Simulation summary

Formula, Space group, Case, Method, Result
LiAgSe, Cmme, -, DFT (PBEsol), hole effective mass (harmonic mean over directions) 0.451 mₑ; GH 6.46 GPa; Young's modulus E in the Hill approximation 18.25 GPa; Poisson's ratio from the Hill-averaged bulk and shear moduli 0.412; polycrystalline longitudinal sound velocity 2.917 km/s
Li3CuAg4, I4/mmm, (101) face, r2SCAN meta-GGA, γ_surf 0.82 J/m²